crystal & symmetry & functional & remark & magnetic moment [μB per formula unit] \\
\hline
MnCoPdFe & P4mm & PBEsol & another spin order may be lower & 8.30 \\
KCaH$_3$ & Pnma & PBE & - & 0.00 \\
LaUSe$_4$ & C2/m & r2SCAN+rVV10 & - & 0.00 \\
CsIrNbO6 & Imma & r²SCAN & - & 0.00 \\
Cs$_2$K$_2$Ba$_5$O$_7$ & P$\bar{3}$m1 & r2SCAN+rVV10 & - & 0.00 \\
Na$_3$Fe$_4$As$_2$P$_2$ & I4/mmm & r²SCAN & - & 0.00 \\
Li2CrO2 & P-3m1 & r2SCAN+rVV10 & not the ground state & 2.94 \\
K2PtO & P4/mmm & HSE06 & - & 0.00 \\
Sc3HfO & Pm-3m & PBEsol & - & 0.00 \\
dicalcium ruthenate & Pbca & r2SCAN+rVV10 & the magnetic order is undecided & 2.00 \\
ZnVO$_3$ & Pnma & r²SCAN & - & 1.0 \\
SrLaCo2Si2 & P4mm & r²SCAN & - & 0.00 \\
Li2MgSiTe4 & #121 & r2SCAN+rVV10 & - & 0.00 \\
Ti$_2$FeIr & Fm$\bar{3}$m & r²SCAN & - & 0.9 \\
YFeGe & I4/mmm & r²SCAN & - & 2.1 \\
NbV$_2$In & Fm$\bar{3}$m & r²SCAN & - & 0.00 \\
MnP-type palladium monogermanide & - & PBEsol & - & 0.00 \\
Nd$_2$InTe & R$\bar{3}$m & r²SCAN & 4f moments left out & 0.00 \\
Pb$_2$CdF$_6$ & C2/c & r²SCAN & - & 0.00 \\
Zr$_2$PdGa$_3$ & Cm & r²SCAN & - & 0.00 \\
AgYS2 & I41md & PBE & - & 0.00 \\
Mn3GeO6 & R3 & r2SCAN+U & - & 3.0 \\
Ga$_2$VO$_4$ & P4$_1$22 & r2SCAN+U & - & 0.00 \\
Cs$_4$MgBi$_2$ & P2$_1$/c & r²SCAN & - & 0.00 \\